First-principles data

Cs2F6LuTl (#225) / r2SCAN with spin–orbit coupling / valence spin splitting 0.00 meV / valence spin splitting coefficient α 0.00 eV Å / conduction spin splitting 0.00 meV / conduction spin splitting coefficient α 0.00 eV Å
C9H10N4O2S (#2) / r2SCAN with spin–orbit coupling / valence spin splitting 0.00 meV / valence spin splitting coefficient α 0.00 eV Å / conduction spin splitting 0.00 meV / conduction spin splitting coefficient α 0.00 eV Å
C22H12S2 (P1) / r2SCAN with spin–orbit coupling / valence spin splitting 0.00 meV / conduction spin splitting 0.00 meV
BaS3Ti (#62) / r2SCAN with spin–orbit coupling / valence spin splitting 0.00 meV / valence spin splitting coefficient α 0.00 eV Å / conduction spin splitting 0.00 meV / conduction spin splitting coefficient α 0.00 eV Å
Na3ScRh2O6 (C2/m) / r2SCAN with spin–orbit coupling / valence spin splitting 0.00 meV / valence spin splitting coefficient α 0.00 eV Å / conduction spin splitting 0.00 meV / conduction spin splitting coefficient α 0.00 eV Å
Br4I2Rb2Sn (#139) / r2SCAN with spin–orbit coupling / valence spin splitting 0.00 meV / valence spin splitting coefficient α 0.00 eV Å / conduction spin splitting 0.00 meV / conduction spin splitting coefficient α 0.00 eV Å
C16H10N4O2 (P-1) / r2SCAN with spin–orbit coupling / valence spin splitting 0.00 meV / valence spin splitting coefficient α 0.00 eV Å / conduction spin splitting 0.00 meV / conduction spin splitting coefficient α 0.00 eV Å
C26H32B2N2P2 (#2) / r2SCAN with spin–orbit coupling / valence spin splitting 0.00 meV / valence spin splitting coefficient α 0.00 eV Å / conduction spin splitting 0.00 meV / conduction spin splitting coefficient α 0.00 eV Å